DFT results

r2SCAN shifted to the HSE06 gap + SOC gives LaAu3(CN)6·3H2O (P63/mcm) a calculated energy difference ΔE (absorption onset minus band gap) of 0.00 eV, a photon energy at which the direct absorption coefficient reaches 10 μm⁻¹ of 2.44 eV, a direct optical absorption coefficient α at λ = 589 nm of 2.7 per μm and a η_max of an ideal 0.5 μm thick solar cell (direct transitions only) of 21.7 %.
r2SCAN shifted to the HSE06 gap + SOC gives Ba2CaBi2 (#36) a calculated energy difference ΔE (absorption onset minus band gap) of 0.19 eV, a photon energy at which the direct absorption coefficient reaches 10 μm⁻¹ of 1.81 eV, a direct optical absorption coefficient α at λ = 589 nm of 22 per μm and a η_max of an ideal 0.5 μm thick solar cell (direct transitions only) of 26.0 %.
r2SCAN+rVV10 shifted to the HSE06 gap gives ThTe2I2 (C2/m) a calculated energy difference ΔE (absorption onset minus band gap) of 0.61 eV, a photon energy at which the direct absorption coefficient reaches 10 μm⁻¹ of 2.87 eV, a direct optical absorption coefficient α at λ = 589 nm of 2.1 per μm and a η_max of an ideal 0.5 μm thick solar cell (direct transitions only) of 18.7 %.
r2SCAN+U shifted to the HSE06 gap gives SrMn6O12 (#12) a calculated energy difference ΔE (absorption onset minus band gap) of 0.18 eV, a photon energy at which the direct absorption coefficient reaches 10 μm⁻¹ of 1.89 eV, a direct optical absorption coefficient α at λ = 589 nm of 7.1 per μm and a η_max of an ideal 0.5 μm thick solar cell (direct transitions only) of 23.9 %.
r2SCAN+rVV10 shifted to the HSE06 gap gives GeSbTe (#52) a calculated energy difference ΔE (absorption onset minus band gap) of 0.12 eV, a photon energy at which the direct absorption coefficient reaches 10 μm⁻¹ of 1.69 eV, a direct optical absorption coefficient α at λ = 589 nm of 20 per μm and a η_max of an ideal 0.5 μm thick solar cell (direct transitions only) of 29.0 %.
r2SCAN+rVV10 shifted to the HSE06 gap predicts that Rb2AgCrS4 (#70) has a calculated energy difference ΔE (absorption onset minus band gap) of 0.11 eV, a direct optical absorption coefficient α at λ = 589 nm of 4.0 per μm and a η_max of an ideal 0.5 μm thick solar cell (direct transitions only) of 29.0 %.
r2SCAN shifted to the HSE06 gap predicts that MgNb2Rh3Bi3 (#9) has a calculated energy difference ΔE (absorption onset minus band gap) of 0.22 eV, a photon energy at which the direct absorption coefficient reaches 10 μm⁻¹ of 1.73 eV, a direct optical absorption coefficient α at λ = 589 nm of 31 per μm and a η_max of an ideal 0.5 μm thick solar cell (direct transitions only) of 27.1 %.
r2SCAN+rVV10 shifted to the HSE06 gap gives C15H9NO6 (P-1) a calculated energy difference ΔE (absorption onset minus band gap) of 0.03 eV, a photon energy at which the direct absorption coefficient reaches 10 μm⁻¹ of 2.76 eV, a direct optical absorption coefficient α at λ = 589 nm of 0.00 per μm and a η_max of an ideal 0.5 μm thick solar cell (direct transitions only) of 10.5 %.
r2SCAN shifted to the HSE06 gap + SOC predicts that Pb2CuPaS5 (#36) has a calculated energy difference ΔE (absorption onset minus band gap) of 0.41 eV, a photon energy at which the direct absorption coefficient reaches 10 μm⁻¹ of 2.52 eV, a direct optical absorption coefficient α at λ = 589 nm of 2.1 per μm and a η_max of an ideal 0.5 μm thick solar cell (direct transitions only) of 18.2 %.
r2SCAN+rVV10 shifted to the HSE06 gap predicts that K3AlSb2 (#72) has a calculated energy difference ΔE (absorption onset minus band gap) of 0.28 eV, a photon energy at which the direct absorption coefficient reaches 10 μm⁻¹ of 2.05 eV, a direct optical absorption coefficient α at λ = 589 nm of 10 per μm and a η_max of an ideal 0.5 μm thick solar cell (direct transitions only) of 21.8 %.
r2SCAN+U+rVV10 shifted to the HSE06 gap gives Cr3TeBr7 (#156) a calculated energy difference ΔE (absorption onset minus band gap) of 0.11 eV, a photon energy at which the direct absorption coefficient reaches 10 μm⁻¹ of 2.69 eV, a direct optical absorption coefficient α at λ = 589 nm of 0.00 per μm and a η_max of an ideal 0.5 μm thick solar cell (direct transitions only) of 13.4 %.
r2SCAN+rVV10 shifted to the HSE06 gap predicts that La6RhBr10 (#2) has a calculated energy difference ΔE (absorption onset minus band gap) of 0.10 eV, a photon energy at which the direct absorption coefficient reaches 10 μm⁻¹ of 1.09 eV, a direct optical absorption coefficient α at λ = 589 nm of 10 per μm and a η_max of an ideal 0.5 μm thick solar cell (direct transitions only) of 12.4 %.
r2SCAN+U shifted to the HSE06 gap predicts that TlAg2CoF8 (P2/m) has a calculated energy difference ΔE (absorption onset minus band gap) of 0.01 eV, a photon energy at which the direct absorption coefficient reaches 10 μm⁻¹ of 2.28 eV, a direct optical absorption coefficient α at λ = 589 nm of 0.00 per μm and a η_max of an ideal 0.5 μm thick solar cell (direct transitions only) of 16.8 %.
r2SCAN shifted to the HSE06 gap predicts that Sr7Ir4O19 (#2) has a calculated energy difference ΔE (absorption onset minus band gap) of 0.03 eV, a photon energy at which the direct absorption coefficient reaches 10 μm⁻¹ of 1.97 eV, a direct optical absorption coefficient α at λ = 589 nm of 16 per μm and a η_max of an ideal 0.5 μm thick solar cell (direct transitions only) of 24.1 %.
r2SCAN shifted to the HSE06 gap gives K3AmF8 (#139) a calculated energy difference ΔE (absorption onset minus band gap) of 0.72 eV, a photon energy at which the direct absorption coefficient reaches 10 μm⁻¹ of 3.45 eV, a direct optical absorption coefficient α at λ = 589 nm of 0.00 per μm and a η_max of an ideal 0.5 μm thick solar cell (direct transitions only) of 3.1 %.
r2SCAN+rVV10 shifted to the HSE06 gap gives Fr2K5O2Br3 (#139) a calculated energy difference ΔE (absorption onset minus band gap) of 0.07 eV, a photon energy at which the direct absorption coefficient reaches 10 μm⁻¹ of 5.26 eV, a direct optical absorption coefficient α at λ = 589 nm of 0.00 per μm and a η_max of an ideal 0.5 μm thick solar cell (direct transitions only) of 15.9 %.
r2SCAN+U shifted to the HSE06 gap predicts that InCrF4 (#15) has a calculated energy difference ΔE (absorption onset minus band gap) of 0.56 eV, a photon energy at which the direct absorption coefficient reaches 10 μm⁻¹ of 3.41 eV, a direct optical absorption coefficient α at λ = 589 nm of 0.52 per μm and a η_max of an ideal 0.5 μm thick solar cell (direct transitions only) of 13.0 %.
r2SCAN+U shifted to the HSE06 gap predicts that CdCoPuO6 (#163) has a calculated energy difference ΔE (absorption onset minus band gap) of 0.13 eV, a photon energy at which the direct absorption coefficient reaches 10 μm⁻¹ of 2.79 eV, a direct optical absorption coefficient α at λ = 589 nm of 0.00 per μm and a η_max of an ideal 0.5 μm thick solar cell (direct transitions only) of 11.4 %.
r2SCAN+rVV10 shifted to the HSE06 gap gives Se2F (#1) a calculated energy difference ΔE (absorption onset minus band gap) of 0.58 eV, a photon energy at which the direct absorption coefficient reaches 10 μm⁻¹ of 1.82 eV, a direct optical absorption coefficient α at λ = 589 nm of 21 per μm and a η_max of an ideal 0.5 μm thick solar cell (direct transitions only) of 16.7 %.
r2SCAN+rVV10 shifted to the HSE06 gap gives PtTeCl2 (P21/m) a calculated energy difference ΔE (absorption onset minus band gap) of 0.32 eV, a photon energy at which the direct absorption coefficient reaches 10 μm⁻¹ of 2.56 eV, a direct optical absorption coefficient α at λ = 589 nm of 0.00 per μm and a η_max of an ideal 0.5 μm thick solar cell (direct transitions only) of 12.4 %.
r2SCAN+U shifted to the HSE06 gap gives Fe5Nb(PO4)6 (#1) a calculated energy difference ΔE (absorption onset minus band gap) of 0.01 eV, a photon energy at which the direct absorption coefficient reaches 10 μm⁻¹ of 3.74 eV, a direct optical absorption coefficient α at λ = 589 nm of 0.00 per μm and a η_max of an ideal 0.5 μm thick solar cell (direct transitions only) of 8.0 %.
r2SCAN shifted to the HSE06 gap + SOC gives Cs2Mg2BiSb (P4mm) a calculated energy difference ΔE (absorption onset minus band gap) of 0.60 eV, a photon energy at which the direct absorption coefficient reaches 10 μm⁻¹ of 2.22 eV, a direct optical absorption coefficient α at λ = 589 nm of 6.5 per μm and a η_max of an ideal 0.5 μm thick solar cell (direct transitions only) of 16.4 %.
r2SCAN shifted to the HSE06 gap gives SrRuO4 (I41/amd) a calculated energy difference ΔE (absorption onset minus band gap) of 0.18 eV, a photon energy at which the direct absorption coefficient reaches 10 μm⁻¹ of 2.77 eV, a direct optical absorption coefficient α at λ = 589 nm of 0.00 per μm and a η_max of an ideal 0.5 μm thick solar cell (direct transitions only) of 7.6 %.
r2SCAN+rVV10 shifted to the HSE06 gap predicts that Rb4N2Cl3 (#15) has a calculated energy difference ΔE (absorption onset minus band gap) of 0.04 eV, a photon energy at which the direct absorption coefficient reaches 10 μm⁻¹ of 6.27 eV, a direct optical absorption coefficient α at λ = 589 nm of 0.020 per μm and a η_max of an ideal 0.5 μm thick solar cell (direct transitions only) of 8.9 %.